Calculated properties

Y2AsP in P4/mmm by r2SCAN meta-GGA -> occupied P 3p band center relative to the Fermi level -2.20 eV
ScTiCo in P4/nmm by r2SCAN meta-GGA -> DOS at E_F 1.39 per eV per atom
Mn1 Nb1 Ta1 W1 in F-43m by r2SCAN meta-GGA -> tantalum 5d occupation number per atom 4.0, occupied Ta 5d band center relative to the Fermi level -2.30 eV, niobium 4d occupation number per atom 4.3, occupied Nb 4d band center relative to the Fermi level -2.37 eV, tungsten 5d occupation number per atom 5.1, occupied W 5d band center relative to the Fermi level -2.13 eV
K2AgSbS4 in Pnn2 by HSE06 hybrid DFT -> theoretical min. direct gap 2.20 eV, theoretical band gap including spin-orbit coupling 2.20 eV, theoretical direct band gap with SOC 2.20 eV
Au1 Bi1 O2 in R-3m by r2SCAN meta-GGA -> energy above the convex hull 140 meV per atom, atomization energy per atom 3.57 eV/atom, ρ 9.87 g cm⁻³, formation energy with SOC -0.594 eV/atom
Ti3Co2Al in P4/mmm by r2SCAN meta-GGA -> interband contribution to ε_2 at 0.5 eV 50, interband contribution to ε_2 at 0.75 eV 39, interband contribution to ε_2 at 1 eV 29, interband contribution to ε_2 at 1.25 eV 25, interband contribution to ε_2 at 1.5 eV 21, interband contribution to ε_2 at 2 eV 22
CeIr3 in R-3m by r2SCAN meta-GGA -> ρ 16.7 g cm⁻³
Hf1 S2 Se4 Zr2 in P3m1, +1.5% biaxial (0001) strain at constant perpendicular cell length by rVV10 -> lowest zone-center optical phonon frequency (negative if imaginary) 18.88 cm^-1
Sc3ZrAl8 in P3m1 by r2SCAN meta-GGA -> absorption cross section per unit volume of a small sphere in water from 400 to 700 nm 12 μm²/μm³, absorption cross section per unit volume of a small sphere in water from 700 to 1350 nm 4.5 μm²/μm³
Ga6PAs5 in C2 by DD-RSH-CAM -> theoretical minimum direct band gap 1.573 eV
Ir1 O4 Rh1 in Cmmm by r2SCAN meta-GGA -> rhodium 4d occupation number per atom 7.1, occupied Rh 4d band center relative to the Fermi level -3.38 eV, iridium 5d occupation number per atom 6.6, occupied Ir 5d band center relative to the Fermi level -4.13 eV, oxygen 2p occupation number per atom 4.8, occupied O 2p band center relative to the Fermi level -5.13 eV
C14H8AgN3O3 in P-1 by r2SCAN+rVV10 -> effective hole mass 4° away from the [110] direction 6.9 m_0, m_h* (13° from c*) 23 m_0
Al1 Ga1 Hg1 Se4 in I-4 by r2SCANh -> cell volume per atom 26.0 Å³ per atom
Ti4AgCu3Al4 in Amm2, neutral Al-on-Ti antisite (next to 1 Ag, 5 Al, 6 Cu and 4 Ti), 36-atom cell by r2SCAN+D3(BJ) -> density of electronic states g(E) within roughly 0.4 eV on either side of the Fermi level 0.540 states/eV per atom, spin polarization around the Fermi energy -1.03 %, highest spin moment of any atom 1.162 μ_B
O5 P1 V1 in P4/n, (001) surface by r2SCAN meta-GGA -> surface ionization energy 8.80 eV
Ba3 In2 Sn2 in Immm by r2SCAN meta-GGA -> E_f -0.75 eV/atom